Computed values

Within r²SCAN, Ti$_{2}$CN (P4/mmm) is found to have a lattice vibrational entropy at 50 K of 0.8 J/(mol K), a lattice vibrational entropy at 100 K of 7.2 J/(mol K), a lattice vibrational entropy at 200 K of 30.4 J/(mol K), a lattice vibrational entropy at 298 K of 54.8 J/(mol K), a lattice vibrational entropy at 600 K of 112.0 J/(mol K) and a lattice vibrational entropy at 1000 K of 160.0 J/(mol K). Mn4Ir2GaSi (P-4m2) was studied in r²SCAN, where its hull distance equals 4 meV atom⁻¹, its cohesive energy (E$_{coh}$) equals 4.82 eV/atom, its total DOS at the Fermi energy equals 0.21 per eV per atom, its γ$_{bare}$ equals 3.92 mJ/(mol K²), its calculated density equals 10.86 g/cc and its DFT+SOC formation energy equals -0.482 eV/atom. Ba$_{4}$NiBiO$_{8}$ (Cmmm) was studied in PBEsol+DMFT, where its electronic specific heat coefficient C$_{el}$/T equals 10.96 mJ/(mol K²). Within r²SCAN, ordered Ga$_{0.5}$Al$_{1.5}$O$_{3}$ (P-1) is found to have an equilibrium volume at 300 K of 9.69 Å^3/atom, a mass density at 300 K of 4.23 g/cc, a static bulk modulus of 198 GPa, a bulk modulus of elasticity at 0 K of 193 GPa, a bulk modulus of elasticity at 300 K of 192 GPa and a Cp at 300 K of 83.0 J/(mol K). SeO$_{2}$ (P2$_{1}$2$_{1}$2$_{1}$) was studied in r²SCAN, where its lowest zone-centre optic mode frequency (negative when imaginary) equals 46.65 cm⁻¹, its average linear CTE at 300 K equals 35.67 ppm/K, its Gruneisen gamma at 300 K equals 0.917, its isobaric heat capacity at 300 K equals 58.80 J/(mol K) and its third-law entropy at 298.15 K equals 70.71 J/(mol K). When SeO2 (P42/mbc) is measured, the heat capacity is 58.23 J/(mol K) (298.15 K, low-temperature calorimetry). When SeO2 (tetragonal, P42/mbc) is measured, the standard entropy is 67 J/(mol K). Pd$_{3}$S$_{2}$ (R32) was studied in r²SCAN, where its lattice vibrational entropy at 50 K equals 17.5 J/(mol K), its lattice vibrational entropy at 100 K equals 55.0 J/(mol K), its lattice vibrational entropy at 200 K equals 119.0 J/(mol K), its lattice vibrational entropy at 298 K equals 164.0 J/(mol K), its lattice vibrational entropy at 600 K equals 248.0 J/(mol K) and its lattice vibrational entropy at 1000 K equals 311.0 J/(mol K). MgGaMoO$_{4}$ (Imma) was studied in r2SCAN+U, where its lattice vibrational entropy at 50 K equals 3.5 J/(mol K), its lattice vibrational entropy at 100 K equals 20.3 J/(mol K), its lattice vibrational entropy at 200 K equals 67.2 J/(mol K), its lattice vibrational entropy at 298 K equals 112.7 J/(mol K), its lattice vibrational entropy at 600 K equals 216.3 J/(mol K) and its lattice vibrational entropy at 1000 K equals 301.0 J/(mol K). YPt$_{3}$Ga$_{2}$ (P6/mmm) was studied in r²SCAN, where its hull distance equals 60 meV atom⁻¹, its cohesive energy (E$_{coh}$) equals 5.44 eV/atom, its total DOS at the Fermi energy equals 0.29 per eV per atom, its γ$_{bare}$ equals 4.14 mJ/(mol K²), its calculated density equals 12.83 g/cc and its DFT+SOC formation energy equals -0.943 eV/atom. Tl$_{5}$PaS$_{4}$ (C2/m) was studied in r2SCAN+rVV10, where its hull distance equals 73 meV atom⁻¹, its cohesive energy (E$_{coh}$) equals 3.89 eV/atom, its total DOS at the Fermi energy equals 0.23 per eV per atom, its γ$_{bare}$ equals 5.3 mJ/(mol K²), its calculated density equals 8.08 g/cc and its DFT+SOC formation energy equals -0.751 eV/atom. Sr$_{5}$Ga$_{6}$O$_{14}$ (P2$_{1}$/c) was studied in r²SCAN, where its Cv (T = 50 K) equals 100 J/(mol K), its Cv (T = 100 K) equals 240 J/(mol K), its Cv (T = 200 K) equals 405 J/(mol K), its Cv (T = 298 K) equals 492 J/(mol K), its Cv (T = 600 K) equals 582 J/(mol K) and its Cv (T = 1000 K) equals 608 J/(mol K). Zr4CoRh (P4/nmm) (2 + 2 superlattice) was studied in PBEsol+DMFT, where its electronic specific heat coefficient C$_{el}$/T equals 20.442 mJ/(mol K²). LiDyO$_{2}$ (Pnma) was studied in r²SCAN, where its Cv (T = 50 K) equals 11.6 J/(mol K), its Cv (T = 100 K) equals 30.4 J/(mol K), its Cv (T = 200 K) equals 62.4 J/(mol K), its Cv (T = 298 K) equals 78.4 J/(mol K), its Cv (T = 600 K) equals 93.6 J/(mol K) and its Cv (T = 1000 K) equals 97.2 J/(mol K). Within r²SCAN, RaMgGe (P4/nmm) is found to have a hull distance of 0.0 meV atom⁻¹, a cohesive energy (E$_{coh}$) of 2.89 eV/atom, a total DOS at the Fermi energy of 0.08 per eV per atom, a γ$_{bare}$ of 0.57 mJ/(mol K²), a calculated density of 5.86 g/cc and a DFT+SOC formation energy of -0.540 eV/atom. Within r²SCAN, LaRh$_{3}$PtB (P6/mmm) is found to have a hull distance of 0.0 meV atom⁻¹, a cohesive energy (E$_{coh}$) of 6.07 eV/atom, a total DOS at the Fermi energy of 0.80 per eV per atom, a γ$_{bare}$ of 11.28 mJ/(mol K²), a calculated density of 11.4 g/cc and a DFT+SOC formation energy of -0.708 eV/atom. La$_{4}$Mn$_{3}$Sb$_{8}$ (I-42m) was studied in r2SCAN+rVV10, where its hull distance equals 0.0 meV atom⁻¹, its cohesive energy (E$_{coh}$) equals 4.23 eV/atom, its total DOS at the Fermi energy equals 0.29 per eV per atom, its γ$_{bare}$ equals 10.3 mJ/(mol K²), its calculated density equals 6.74 g/cc and its DFT+SOC formation energy equals -0.920 eV/atom. Within r²SCAN, Pu(SeO$_{3}$)$_{2}$ (P2$_{1}$/c) is found to have a lattice vibrational entropy at 50 K of 21.6 J/(mol K), a lattice vibrational entropy at 100 K of 63.0 J/(mol K), a lattice vibrational entropy at 200 K of 142.2 J/(mol K), a lattice vibrational entropy at 298 K of 205.2 J/(mol K), a lattice vibrational entropy at 600 K of 339.3 J/(mol K) and a lattice vibrational entropy at 1000 K of 449.1 J/(mol K).